First-principles data

crystal & space group & system & theory & remark & result \\
\hline
K$_{2}$TeCl$_{4}$ & #139 & - & r²SCAN+rVV10 & - & energy above hull 50 meV/atom; cohesive energy 2.95 eV/atom; density 2.76 g/cm³; formation energy with spin-orbit coupling -1.584 eV/atom \\
TaFe$_{2}$Rh & #139 & - & r²SCAN & - & elastic constant C12 268.8 GPa; elastic constant C13 133.3 GPa; elastic constant C33 271.9 GPa; elastic constant C44 79.88 GPa; largest spin moment on one atom 2.752 μB; Poisson's ratio (Hill average) 0.408 \\
cubic Mn$_{3}$B$_{7}$O$_{13}$I boracite & - & - & r²SCAN+U & - & mean Bader basin volume (Mn) 11.1 Å³; mean Bader basin volume (B) 1.2 Å³; mean Bader basin volume (O) 11.9 Å³; mean Bader basin volume (I) 37.1 Å³ \\
Sr$_{3}$Mn$_{2}$O$_{7}$ & #139 & - & r²SCAN & not the ground state & lattice constant a 3.802 Å; lattice constant c 20.03 Å \\
C$_{10}$H$_{4}$Cl$_{5}$NO$_{2}$S & #2 & - & r²SCAN+rVV10 & - & energy above hull 410 meV/atom; cohesive energy 4.66 eV/atom; density 1.86 g/cm³ \\
Ti3CN2 & Immm & - & GGA-PBEsol & - & density of states within about 0.2 eV of the Fermi level 0.352 states/eV per atom; shear modulus (Hill average) 207.5 GPa; Young's modulus (Hill average) 502.7 GPa; Drude plasma energy (mean over directions) 6.349 eV; resistivity times mean free path, ρλ (mean over directions) 7.982 10⁻¹⁶ Ω m²; Poisson's ratio (Hill average) 0.211 \\
Ga$_{2}$Te$_{3}$ & #9 & substitutional fluorine on the tellurium site (F$_{\mathrm{Te}}$), 4a (0.13, 0.42, 0.36) & HSE & - & transition level above valence band (+1/-1) 0.65 eV; transition level below conduction band (+1/-1) 0.70 eV \\
Nb$_{2}$CoZn$_{3}$ & #194 & - & r²SCAN & - & nearest neighbours (Zn–Zn) 2.43 Å; nearest neighbours (Co–Zn) 2.50 Å; nearest neighbours (Nb–Co) 2.89 Å \\